DFT results

## intermetallic La6OsCd2 (space group Immm, #71)
DFT-r2SCAN results
magnetic moment: 0.00 μB/formula unit

## strontium titanium vanadium oxide (Sr2TiVO6) (space group P4/mmm, #123)
DFT-PBEsol results
remark: other calculations of this phase find no net moment
magnetic moment: 0.58 μB/formula unit